Computed values

Task: estimate the r2SCAN meta-GGA result for a dilute Ta impurity in tetragonal Co6AlSi [P4/mmm, no. 123].
Answer: ΔH_sol(Ta) -0.41 eV, Ta dissolution enthalpy under solute-saturated conditions 0.80 eV and ΔV per Ta atom 8.7 Å3